Calculated properties

Crystal & Space group & experimental value & Method & Result \\
\hline
Y5As4S & I4/m & - & DFT (r2SCAN) & shear modulus 59.2 GPa; Young's modulus 144 GPa; Poisson ratio 0.22; density 5.37 g/cm³; hydrostatic bulk modulus 84.9 GPa; universal anisotropy index 0.49 \\
Ag2ZnSnS4 & I-42m & Ag2ZnSnS4 (pirquitasite, I-4): density = 4.822 g/cm³ (X-ray density, natural mineral) & DFT (r2SCAN) & shear modulus 18.0 GPa; Young's modulus 49.3 GPa; Poisson ratio 0.37; density 4.78 g/cm³; hydrostatic bulk modulus 61.6 GPa; universal anisotropy index 1.2 \\
Mn5Cr4O12 & P-1 & - & r²SCAN+U & shear modulus 59.6 GPa; Young's modulus 161 GPa; Poisson ratio 0.35; density 4.90 g/cm³; hydrostatic bulk modulus 177 GPa; universal anisotropy index 0.71 \\
LiLa2O2(AsO4) & P-1 & - & DFT (r2SCAN) & shear modulus 46 GPa; Young's modulus 120 GPa \\
Ti5P2Te4 & R-3m & - & r²SCAN+rVV10 & shear modulus 36.8 GPa; Young's modulus 92.2 GPa; Poisson ratio 0.25; density 5.99 g/cm³; hydrostatic bulk modulus 58.6 GPa; universal anisotropy index 0.98 \\
ZnInAlTe3Se & P1 & - & r²SCAN+rVV10 & shear modulus 20.1 GPa; Young's modulus 50.8 GPa; Poisson ratio 0.27; density 5.26 g/cm³; hydrostatic bulk modulus 35.8 GPa; universal anisotropy index 1.0 \\
Ti2GaN MAX phase & - & - & DFT (r2SCAN) & shear modulus 120 GPa; Young's modulus 292 GPa \\
Sc6GeP2Se3 & C2/m & - & DFT (r2SCAN) & shear modulus 61.0 GPa; Young's modulus 149 GPa; Poisson ratio 0.22; density 4.43 g/cm³; hydrostatic bulk modulus 89.7 GPa; universal anisotropy index 0.34 \\
Y2MgIn & Fm-3m & - & DFT (r2SCAN) & shear modulus 32.0 GPa; Young's modulus 80.6 GPa; Poisson ratio 0.26; density 4.95 g/cm³; hydrostatic bulk modulus 55.3 GPa; universal anisotropy index 3.3 \\